DFT results

Compound & Space group & Theory & Result \\
\hline
KFe2Mo2O10H3 & C2/m & r²SCAN+U shifted to the HSE06 gap & refractive index at 589 nm for light polarized along b 1.98; principal index of refraction at λ = 589 nm with vibration direction 20° from c 2.01; n (λ = 589 nm, E at 46° to a) 2.10 \\
TlErP2Se6 & P21 & r²SCAN+rVV10 shifted to the HSE06 gap & n (λ = 589 nm, E at 15° to a) 3.04; refractive index at 589 nm for light polarized along b 3.05; principal index of refraction at λ = 589 nm with vibration direction 16° from c 3.14 \\
Tl2SrUBr8 & P-1 & r²SCAN+U shifted to the HSE06 gap & n (λ = 589 nm, E at 34° to a) 1.85; principal index of refraction at λ = 589 nm with vibration direction 22° from c 1.92; refractive index for 589 nm light polarised at an angle of 52° to the b-axis 1.96 \\
Ag2Cr2AsS6 & C2/m & r²SCAN shifted to the HSE06 gap & refractive index along the c axis at 589 nm 3.27; refractive index at 589 nm for light polarized along b 4.02; refractive index at 589 nm normal to the bc plane 4.30 \\